We ran PBEsol on a neutral Cu interstitial defect in BaTiP2S8 [P-3, trigonal] (36 atoms per supercell) (remark: doubtful: the moment doesn't fit the electron count, so bands are partly filled on this k-mesh) and found that its net spin magnetization integrated over the cell is 0.838 μB and its largest atomic spin magnetic moment is 0.188 μB.

When Co replacing B in h-BN [P63/mmc, hexagonal] (1 of 24 replaced) is calculated with rVV10, the net spin magnetization integrated over the cell is 2 μB and the largest atomic spin magnetic moment is 1.406 μB.

When Sn replacing Mo in scheelite-type BaMoO4 (1 of 8 replaced) is calculated with AM05, the net spin magnetization integrated over the cell is 2.001 μB and the largest atomic spin magnetic moment is 0.334 μB.

When Te replacing Br in a sheet of ScBr3 (1 of 24 replaced) is calculated with PBEsol, the net spin magnetization integrated over the cell is 1 μB and the largest atomic spin magnetic moment is 0.543 μB.

We ran MS-B86bl on Pb replacing Al in cubic double perovskite Sr2AlNbO6 (1 of 4 replaced) (remark: doubtful) and found that its net spin magnetization integrated over the cell is 0.406 μB and its largest atomic spin magnetic moment is 0.126 μB.

We ran r2SCAN+D4 on a neutral missing Ac atom in K2AcLaS4 [P2/m, monoclinic] (32 atoms per supercell) and found that its net spin magnetization integrated over the cell is 3 μB and its largest atomic spin magnetic moment is 0.457 μB.

We ran PBEsol on S substituting for Cl (site 1 of 6) in KTcCl3 [Cc] (1 in 24) and found that its net spin magnetization integrated over the cell is 1 μB and its largest atomic spin magnetic moment is 0.361 μB.

We ran vdW-DF-cx on C replacing O (site 3 of 4) in monoclinic LaTaO4 (doped with 3.12% carbon) and found that its net spin magnetization integrated over the cell is 2 μB and its largest atomic spin magnetic moment is 0.670 μB.

When As replacing Se in BeAg2GeSe4 [I-4, tetragonal] (1 of 16 replaced) is calculated with r2SCAN, the net spin magnetization integrated over the cell is 1 μB and the largest atomic spin magnetic moment is 0.235 μB.

When a neutral As vacancy in Ba2Ag2AsSb [P-6m2] (24-atom cell) is calculated with MS-B86bl (remark: doubtful: the moment doesn't fit the electron count, so bands are partly filled on this k-mesh), the net spin magnetization integrated over the cell is 0.554 μB and the largest atomic spin magnetic moment is 0.020 μB.

We ran LDA on a neutral Tl vacancy in LiTl2FeF6 [Fm-3m] (40-atom cell) (remark: doubtful) and found that its net spin magnetization integrated over the cell is 19.05 μB.

When Cs replacing Ba (12-fold site) in Ba3SrTa2O9 [P-3m1, trigonal] (doped with 16.7% cesium) is calculated with LDA, the net spin magnetization integrated over the cell is 0.912 μB and the largest atomic spin magnetic moment is 0.078 μB.